Crystal; Symmetry; Theory; Magnetic moment [μB per atom]
In2V2Te5; P63mc; r²SCAN+rVV10; 0.44
Cr2PtAu5; I4/mmm; rVV10; 1.10